We ran r²SCAN on Be₄CdMgTe₆ (No. 156) (remark: without LO-TO splitting) and found that its highest optical phonon frequency at Γ is 493 cm^-1.
We ran r²SCAN on Np₂UCa₃N₆ (No. 12) and found that its average QTAIM atomic volume of Ca is 12.5 Å³, its average QTAIM atomic volume of U is 16.5 Å³, its average QTAIM atomic volume of Np is 17.8 Å³ and its average QTAIM atomic volume of N is 15.6 Å³.
When Ge₃Si₃C₂ (No. 25) is calculated with DFT-LDA, the density of states within about 0.2 eV of the Fermi energy is 0.078 states/eV per atom.
When the (310) face of Cu₂Sr₂S₃ (No. 12) (outermost layer Cu, subsurface Sr) is calculated with r²SCAN, the surface relaxation Δz of the outer Cu atoms (relative to the slab center, outward positive) is -2.26 Å.
When Cr₂La₂O₃S₂ (No. 139) is calculated with PET-OMat-S (machine-learned potential) (remark: not the ground state), the wavenumber of the lowest-lying optical phonon at the Brillouin zone centre (negative if imaginary) is -33.71 cm^-1.
When NiSc₂Mg₂ (No. 69) is calculated with HISS, the calculated band-gap energy is 0.00 eV.
We ran r2SCAN with HSE06 band edges on Ti on Ta's site in Sr3Ta6Si4O26 (P-62m) and found that its number of unpaired electrons in the +2 charge state is 1, its number of unpaired electrons in the +1 charge state is 0.00, its number of unpaired electrons in the 0 charge state is 1 and its number of unpaired electrons in the -1 charge state is 0.00.
We ran r²SCAN on BiK₆F₁₂ (No. 148) and found that its total spin moment (SOC included) is 1.00 μB per formula unit.
We ran r2SCAN with HSE06 band edges on interstitial H in La3CuSiS7 (P63) (in the growth that favours it most) and found that its formation energy for EF in the middle of the band gap is 1.72 eV.
When beta-LiAl (Fd-3m) is calculated with r2SCAN with spin–orbit coupling (remark: The undoped crystal's own electrons and holes change the coefficient by 10 μV/K or more up to 10²⁰ per cm³ at 300 K, up to 10²¹ at 600 K and up to 10²¹ at 900 K, and the second set's often at heavier doping and lower temperature too. Those values, of which some even have their sign reversed, hang on the overlap, and on giving electrons and holes the same relaxation time. r2SCAN can close a real gap. HSE06 gives these bands no gap), the 300 K thermoelectric power (TEP) without doping is -17 μV/K, the 600 K thermoelectric power (TEP) without doping is -24 μV/K and the 900 K thermoelectric power (TEP) without doping is -27 μV/K.
We ran LMBJ on InSc₂N₃ (No. 164) (+1% uniaxial strain along [0001], other dimensions held) and found that its calculated band-gap energy is 1.95 eV.
When TiTaB (Cmcm) is calculated with r²SCAN, the Drude plasma frequency is 4.29 eV, the √⟨v_F²⟩ is 4.41 ×10⁵ m/s, the bulk resistivity × electron mean free path is 12.4 ×10⁻¹⁶ Ω m², the ħω_p,min is 3.04 eV, the highest plasma frequency ωp in any direction is 5.36 eV and the product of resistivity and electron mean free path along the most favourable axis is 8.23 ×10⁻¹⁶ Ω m².
When Ruddlesden–Popper TiPrNaO₄ is calculated with r²SCAN, the magnitude of CQ(Ti) is 14.6 MHz and the max. NQR freq. (Ti) is 3.13 MHz.
We ran r2SCAN+rVV10 on C₂₃H₁₈Ag₂N₁₂ (No. 1) and found that its average QTAIM atomic volume of Ag is 20.7 Å³, its average QTAIM atomic volume of C is 9.8 Å³, its average QTAIM atomic volume of N is 17.3 Å³ and its average QTAIM atomic volume of H is 6.5 Å³.
We ran r²SCAN on Pt₆PdW (No. 123) and found that its mean imaginary dielectric constant ε₂ due to interband transitions at wavelengths of 800 to 2500 nm is 74.
We ran r²SCAN on Pt₆La₂SiB (No. 107) and found that its compression modulus is 162 GPa.
We ran r2SCAN+rVV10 on I-43m Li3NbO4(110) on F-43m ErAuSn(110) and found that its interface separation energy is 1.50 J/m^2, its shortest nearest-neighbor distance across the interface is 2.18 Å and its interface dipole potential step ΔV is -1.26 eV.
We ran HSE06 with spin–orbit coupling on negative charge carriers (e⁻) in UO₂(H₂AsO₄)₂·H₂O (No. 15) (remark: The electrons are so heavy that they may hop rather than move in bands, which the calculation assumes) and found that its Seebeck coefficient S at T = 600 K and doping concentration 1e+18 cm⁻³ is -814 μV/K, its Seebeck coefficient S at T = 600 K and doping concentration 1e+19 cm⁻³ is -616 μV/K, its Seebeck coefficient S at T = 600 K and doping concentration 1e+20 cm⁻³ is -417 μV/K and its Seebeck coefficient S at T = 600 K and doping concentration 1e+21 cm⁻³ is -214 μV/K.
When Li3TeH (Pm-3m) is calculated with GGA-PBEsol (remark: without LO-TO splitting), the highest optical phonon frequency at Γ is 741 cm^-1.
When Co3Ni4Pd (P2/m) is calculated with GGA-PBEsol, the density of states within about 0.2 eV of the Fermi energy is 1.064 states/eV per atom, the near-EF spin polarization is -73.15 % and the max. atomic spin moment ms is 1.762 μ_B.
When hexagonal MoN (101̄0) deposited on cubic ZnSe (100) is calculated with r2SCAN+rVV10 with HSE06 band edges (remark: this method failed a lab check: a barrier's change between two metals on one substrate), the electron injection barrier is 0.95 eV and the hole injection barrier is 1.40 eV.
When CoMg₂Si₂ (No. 12) is calculated with r²SCAN, the reflection dip wavelength λ_dip is 670 nm and the dip reflectivity R_dip is 47 %.
We ran r²SCAN on Ga₂Mn₅V (No. 139) and found that its electronic DOS at the Fermi energy is 0.48 per eV per atom.
When Rh₅NbSc₄ (No. 123) is calculated with r²SCAN, the Drude plasma frequency is 4.26 eV, the √⟨v_F²⟩ is 4.45 ×10⁵ m/s, the bulk resistivity × electron mean free path is 13.1 ×10⁻¹⁶ Ω m², the ħω_p,min is 3.82 eV, the highest plasma frequency ωp in any direction is 5.03 eV and the product of resistivity and electron mean free path along the most favourable axis is 10.3 ×10⁻¹⁶ Ω m².
When the (100) face of Ti₂HfC (No. 65) (9.2 Å film) is calculated with HSE, the work function Φ is 4.02 eV.
When Zn₄AuBa₅ (No. 123) (+0.75% uniaxial strain along [100]) is calculated with AM05, the density of states within about 0.2 eV of the Fermi energy is 0.806 states/eV per atom.
When PtRuTi₂ (No. 123) is calculated with r²SCAN, the Vzz(Ti) is 0.22 ×10²¹ V/m², the asymmetry parameter of the electric field gradient at Ti is 0.00, the magnitude of CQ(Ti) is 1.29 MHz, the max. NQR freq. (Ti) is 0.275 MHz, the Vzz(Ru) is -1.61 ×10²¹ V/m² and the asymmetry parameter of the electric field gradient at Ru is 0.00.
We ran MACE-MPA-0 (machine-learned potential) on InSc₂CuN (No. 123) and found that its volume is 15.9 Å³ per atom.
We ran r²SCAN on LiYS2 (R-3m) and found that its electron effective mass in the ab plane is 0.46 m0 and its effective mass of electrons along the crystallographic c axis is 0.57 m0.
We ran r2SCAN+rVV10 on the (101) surface of LaCdAsO (P4/nmm) and found that its γ_surf is 0.98 J/m^2.
We ran r2SCAN with HSE06 band edges on In vacancy in Ag2InAlO4 (P-3m1) (in equilibrium with the phases into which the crystal would decompose) (remark: further charges may be stable) and found that its formation energy E_f of the defect with charge +1 for a Fermi level at the top of the valence band is 4.24 eV, its formation energy E_f of the defect with charge -1 for a Fermi level at the top of the valence band is 5.30 eV, its formation energy E_f of the defect with charge -2 for a Fermi level at the top of the valence band is 5.92 eV and its formation energy E_f of the defect with charge -3 for a Fermi level at the top of the valence band is 7.15 eV.
We ran HSE06 with spin–orbit coupling on holes in AgLa₅S₈ (No. 82) and found that its Seebeck coefficient S at T = 600 K and doping concentration 1e+18 cm⁻³ is 680 μV/K, its Seebeck coefficient S at T = 600 K and doping concentration 1e+19 cm⁻³ is 482 μV/K, its Seebeck coefficient S at T = 600 K and doping concentration 1e+20 cm⁻³ is 284 μV/K and its Seebeck coefficient S at T = 600 K and doping concentration 1e+21 cm⁻³ is 90 μV/K.